Simulation summary

Crystal & Space group & Functional & Remark & net magnetisation [μB per formula unit] \\
\hline
PdNi3 & P63/mmc & TASK & - & 2.64 \\
hexagonal MnWSn & P6$_3$/mmc & DFT-LDA & another spin order may be lower & 2.12 \\
Y3Co3Si7 & Amm2 & r2SCAN meta-GGA & - & 0.00 \\
cubic KW$_4$O$_{12}$ & Im$\bar{3}$m & r2SCAN meta-GGA & - & 0.00 \\
hexagonal Mg$_2$Cu & P6$_2$22 & r2SCAN meta-GGA & - & 0.00 \\
rhombohedral Bi$_2$CoTcO$_6$ & R3 & r2SCAN meta-GGA & - & 0.00 \\
orthorhombic GdNi & Cmcm & HSE06 hybrid DFT & - & 7.4 \\
MgMo3S4 & P1 & r2SCAN meta-GGA & - & 0.00 \\
CsMnVCl6 & P312 & v2-sregTM & another spin order may be lower & 7.00 \\
HfSn15O32 & Fmmm & B3LYP & - & 0.00 \\
LiV2O5 & Pnma & r2SCAN+U & - & 0.00 \\
tetragonal MoIr$_2$Co & I4/mmm & mBEEF & another spin order may be lower & 1.85 \\
tetragonal Nb$_5$Ge$_3$ & - & r2SCANh & - & 0.00 \\
rhombohedral Ca$_2$Ni$_7$ & R$\bar{3}$m & r2SCAN meta-GGA & - & 2.98 \\
monoclinic Li$_2$CoO$_3$ & C2/m & r2SCANh & - & 0.00 \\
cubic Mg$_3$InN & Pm$\bar{3}$m & r2SCAN meta-GGA & - & 0.00 \\